DFT results

According to SevenNet-0 (machine-learned potential), GeIrRuSi (space group #99) (remark: doubtful: it relaxed to a cell whose proportions differ from the given one's by over 8%) has a conventional cell volume of 57.62 Å³ and a number of atoms in the cell of 4.
According to r2SCAN, Mo4N5Y (space group #26) has a conventional cell volume (80 atoms) of 968.8 Å³.
According to r2SCAN, Ba3Fe2TiO9 (space group P63mc) has a unit cell volume (Z = 2) of 388.5 Å³ and a volume per atom of 12.95 Å³.
According to SG4, Ag4Pd2Pt3 (space group #42) has a unit cell volume of 556.6 Å³, a number of atoms in the cell of 36 and a volume per atom of 15.46 Å³.
According to r2SCAN+D3(BJ), Pt3S2Se3Te (space group #8) has a cell volume of 378.5 Å³ and a number of atoms in the cell of 18.
At the r2SCAN+rVV10 level, Ta2WCN2 (space group Amm2) shows a volume of the conventional unit cell (Z = 2) of 136.3 Å³ and a volume per atom of 11.36 Å³.
At the LDA level, Ba3Y (space group #123) shows a cell volume V of 182.8 Å³ and a number of formula units Z of 1.
According to PBEsol, As2Ga4PSb (space group #82) has a cell volume of 373.2 Å³ and a number of formula units Z of 2.
At the HSE06 level, Mg3O6W (space group #148) shows a unit cell volume (hexagonal axes) of 652.8 Å³ and a number of atoms in the cell of 60.
According to r2SCAN, InLiO6Si2 (space group #15) has a cell volume V (40 atoms) of 450.8 Å³.
At the PET-MAD-S 1.6 (machine-learned potential) level, cubic antiperovskite Ba3OSn shows a volume of the conventional unit cell of 162.4 Å³ and a number of formula units Z of 1.
At the r2SCAN+rVV10 level, Na5InI6 (space group C2/m) shows a conventional cell volume (Z = 2) of 824.4 Å³.
According to r2SCAN+rVV10, KAgPo (space group P4/nmm) has a unit cell volume of 190.7 Å³ and a number of atoms in the cell of 6.
According to PBEsol, CaCd3La2 (space group #123) has a volume of the unit cell of 169.6 Å³, a number of formula units Z of 1 and a volume per atom of 28.26 Å³.
According to HSE06, Te4Tl4Zr (space group #12) has a volume of the unit cell of 639.8 Å³, a number of formula units Z of 2 and a volume per atom of 35.55 Å³.
According to TM, Zr2N (space group P-3m1) has a unit cell volume (3 atoms) of 48.77 Å³.